Simulation summary

r2SCAN with HSE06 band edges gives O vacancy in PbTi3O7 (P21/m) (site 2e at 0.83 0.25 0.94) (remark: further charges may be stable) a PL FWHM (300 K, hole capture, initial charge 0) of 0.47 eV.
r2SCAN with HSE06 band edges gives antisite Si on the N sublattice in β-NaFeO2-type MgSiN2 (Wyckoff position 4a (0.11, 0.16, 0.42)) (remark: further charges may be stable) a PL FWHM (300 K, hole capture, initial charge -1) of 0.54 eV.
r2SCAN with HSE06 band edges gives F incorporated on the O sublattice in CaZrV2O8 (I-4m2) (8i position, fractional coordinates 0.32, 0, 0.06) (remark: further charges may be stable) a PL FWHM (300 K, hole capture, initial charge 0) of 0.67 eV.
r2SCAN with HSE06 band edges gives N incorporated on the O sublattice in SrAl2Sb2O7 (R32) (18f site at (-0.0, 0.61, 0.07)) an emission FWHM at 300 K for electron capture in charge state 0 of 0.62 eV.
r2SCAN+rVV10 with HSE06 band edges predicts that Ni incorporated on the Rh sublattice in RhSF (P3m1) (remark: further charges may be stable) has a PL FWHM (300 K, hole capture, initial charge -1) of 0.29 eV.
r2SCAN+rVV10 with HSE06 band edges gives Cl incorporated on the S sublattice in AsSF (P21/m) a PL FWHM (300 K, hole capture, initial charge -1) of 0.48 eV.
r2SCAN with HSE06 band edges gives Ge incorporated on the As sublattice in As2O5 (P41212) (Wyckoff position 4a (0.1, 0.1, 0)) an emission FWHM at 300 K for electron capture in charge state 0 of 0.74 eV.
r2SCAN with HSE06 band edges gives N incorporated on the O sublattice in Föppl-structure Li2O2 a PL FWHM (300 K, hole capture, initial charge -1) of 0.85 eV.